Computed values

When NiAs-type CoS (space group P6_3/mmc) is calculated with PET-OMAD-S (machine-learned potential), the unit cell volume is 47.44 Å³, the number of atoms in the cell is 4 and the volume per atom is 11.86 Å³. We ran PBE on cubic O6SnSrTi2 (space group Fm-3m) and found that its conventional cell volume is 491.1 Å³, its number of formula units Z is 4 and its volume per atom is 12.28 Å³. When tetragonal CdIr2Sm2 (space group P4/mbm) is calculated with r2SCAN, the volume of the unit cell (10 atoms) is 222.3 Å³. When tetragonal PtTiV2 (space group P4_2/mmc) is calculated with r2SCAN, the cell volume V (8 atoms) is 115.0 Å³ and the volume per atom is 14.38 Å³. When cubic GeRuV6 (space group Pm-3) is calculated with MACE-MPA-0 (machine-learned potential), the unit cell volume (8 atoms) is 105.8 Å³ and the volume per atom is 13.23 Å³. We ran r2SCAN+D4 on Rb2Ca2SbBi (space group P4mm) and found that its cell volume V is 249.8 Å³ and its number of atoms in the cell is 6. We ran rev-vdW-DF2 on WMoSe4 (space group Cmm2) and found that its unit cell volume (12 atoms) is 251.0 Å³ and its volume per atom is 20.92 Å³. We ran SG4 on hexagonal Cu2MgSc (space group P6_3/mmc) and found that its volume of the conventional unit cell is 131.0 Å³, its number of formula units Z is 2 and its volume per atom is 16.37 Å³.